Mo5 Nb1 Ti1 (Fmm2, #42) by r2SCAN → cell volume 449.6 Å³, number of atoms in the cell 28, volume per atom 16.06 Å³
Al16 Pt7 Ti6 (Fm3̄m, #225) by r2SCAN → cell volume 1798 Å³, number of formula units Z 4
In1 La1 Te2 (Amm2, #38) by HSE06 → cell volume 249.6 Å³, number of atoms in the cell 8
H2 La2 Se1 Te1 (P6̄m2, #187) by PET-MAD-S 1.6 (machine-learned potential) → cell volume 130.6 Å³, number of formula units Z 1
Bi2CdO6 (P-31m) by r2SCAN+rVV10 → cell volume 125.1 Å³, number of atoms in the cell 9
InCdVBr6 (P312) by r2SCAN → cell volume (Z = 1) 269.5 Å³
Cs1 La2 Li1 Sb8 Th5 (P3m1, #156) by r2SCAN+rVV10 → cell volume 578.5 Å³, number of formula units Z 1, volume per atom 34.03 Å³
Ni4 Ta1 Te6 Zr1 (Pm, #6) by rev-vdW-DF2 → cell volume 277.8 Å³, number of formula units Z 1
Cs1 Ge2 Pt1 Sb1 (I4mm, #107) by r2SCAN+rVV10 → cell volume (10 atoms) 244.7 Å³
Co1 Ni1 Sn6 (R3̄, #148) by SevenNet-0 (machine-learned potential) → cell volume (hexagonal axes) 559.0 Å³, number of atoms in the cell 24
defect chalcopyrite ZnGa2Se4 (I-4) by PBE → cell volume (Z = 2) 350.8 Å³
C5 Hf2 Nb2 Ta1 (R3m, #160) by SevenNet-l3i5 (machine-learned potential) → cell volume (hexagonal axes) 354.3 Å³, number of formula units Z 3, volume per atom 11.81 Å³
delafossite AgScO2 (R-3m) by r2SCAN → cell volume (hexagonal axes) 165.2 Å³, number of atoms in the cell 12
Ga1 Ti2 V1 (P4/mmm, #123) by r2SCAN → cell volume (4 atoms) 62.40 Å³
Hg3 Pb2 S4 Se1 (Imm2, #44) by HSE06 → cell volume 608.0 Å³, number of formula units Z 2
C1 N1 Nb1 Ta1 (P3m1, #156) by PBEsol → cell volume (4 atoms) 43.81 Å³